Calculated properties

compound & symmetry & method & remark & energy of NH3's fragments side by side in r2SCAN [eV] \\
\hline
CaSn (010) & Cmcm, no. 63 & r2SCAN meta-GGA & on (010), next to Ca & -0.68 \\